DFT results

MACE-MPA-0 (machine-learned potential) predicts that SnPb3Se2Te2 (Cm) has a shear modulus (Hill average) of 16.74 GPa, a Young's modulus (Hill average) of 43.40 GPa, a Poisson's ratio (Hill average) of 0.297, a longitudinal speed of sound in a polycrystal of 2.793 km/s, a transverse speed of sound in a polycrystal of 1.502 km/s and an elastic Debye temperature of 156.8 K. SevenNet-0 (machine-learned potential) predicts that Sn2ZnNi9 (P4/mmm) has a shear modulus (Hill average) of 57.98 GPa, a Young's modulus (Hill average) of 157.3 GPa, an elastic constant C11 of 237.6 GPa, an elastic constant C12 of 151.0 GPa, an elastic constant C13 of 158.2 GPa and an elastic constant C33 of 233.9 GPa. MACE-MPA-0 (machine-learned potential) gives Sn2Cu2La3 (Immm) a shear modulus (Hill average) of 18.56 GPa, a Young's modulus (Hill average) of 49.27 GPa, a Poisson's ratio (Hill average) of 0.328, a longitudinal speed of sound in a polycrystal of 3.292 km/s, a transverse speed of sound in a polycrystal of 1.667 km/s and an elastic Debye temperature of 183.8 K. PET-OMAD-S (machine-learned potential) gives AuCuPd4 (C2/m) a shear modulus (Hill average) of 47.66 GPa, a Young's modulus (Hill average) of 131.5 GPa, a Poisson's ratio (Hill average) of 0.380, a longitudinal speed of sound in a polycrystal of 4.327 km/s, a transverse speed of sound in a polycrystal of 1.905 km/s and an elastic Debye temperature of 262.8 K. PET-MAD-S 1.6 (machine-learned potential) gives Ga3InP3Sb (P3m1) a shear modulus (Hill average) of 36.99 GPa, a Young's modulus (Hill average) of 93.48 GPa, an elastic constant C11 of 115.5 GPa, an elastic constant C12 of 45.15 GPa, an elastic constant C13 of 30.83 GPa and an elastic constant C33 of 149.2 GPa. PET-OMAD-S (machine-learned potential) predicts that GaW2P (P4mm) has a shear modulus (Hill average) of 119.7 GPa, a Young's modulus (Hill average) of 298.4 GPa, an elastic constant C11 of 322.4 GPa, an elastic constant C12 of 166.4 GPa, an elastic constant C13 of 146.8 GPa and an elastic constant C33 of 231.9 GPa. PBEsol gives Ga2InAlSb3As (Cm) a shear modulus (Hill average) of 28.89 GPa, a Young's modulus (Hill average) of 73.26 GPa, a Poisson's ratio (Hill average) of 0.268, a Vickers hardness (empirical estimate) of 4.363 GPa, a longitudinal speed of sound in a polycrystal of 4.162 km/s and a transverse speed of sound in a polycrystal of 2.344 km/s. PET-MAD-S 1.6 (machine-learned potential) gives Ge5STe4 (C2/m) a shear modulus (Hill average) of 36.47 GPa, a Young's modulus (Hill average) of 88.94 GPa, a Poisson's ratio (Hill average) of 0.219, a longitudinal speed of sound in a polycrystal of 4.130 km/s, a transverse speed of sound in a polycrystal of 2.476 km/s and an elastic Debye temperature of 277.9 K.